crystal	method	remark	S_vib at T = 300 K [k_B per atom]	phonon zero-point energy [meV/atom]
a-Al17.4Si10.7P5.5Li3.3O63	r2SCAN+rVV10	a learned potential made the glass	1.71	97.7
a-In25.5Ge8.6Zn5.1O60.7	r2SCAN+rVV10	a learned potential made the glass	2.60	64.5
a-Ti26.7Zr6.7O66.7	r2SCAN+rVV10	a learned potential made the glass	2.07	73.8
amorphous Hf51Si38Al11 oxide	r2SCAN+rVV10	a learned potential made the glass	2.10	83.7
FeCrB amorphous alloy (atomic ratio Fe:Cr:B = 73:16:11)	DFT (r2SCAN)	a learned potential made the glass	3.34	42.0
amorphous Al54B25Si16Sr5 oxide	r2SCAN+rVV10	a learned potential made the glass	1.66	102
CoAlB amorphous alloy (atomic ratio Co:Al:B = 60:11:29)	DFT (r2SCAN)	a learned potential made the glass	2.61	58.0
a-Si17.5Al10.2Zr7.4O65	r2SCAN+rVV10	a learned potential made the glass	1.82	93.1